| Formula | Symmetry | Theory | Remark | Result |
|---|---|---|---|---|
| LaYLuScO6 | R3, rhombohedral | SevenNet-l3i5 (machine-learned potential) | - | volume of the unit cell (hexagonal axes) 481.5 Å³; number of formula units Z 3 |
| Al2Pt | I4/mcm, tetragonal | EAM (force field) | doubtful: it relaxed to a cell whose proportions differ from the given one's by over 8% | volume of the unit cell (12 atoms) 200.7 Å³ |